Computed values

- Hf-Ge-O glass (cation ratio Hf:Ge = 93:7): r²SCAN+rVV10 (remark: a learned potential made the glass) density ρ 9.00 g/cm³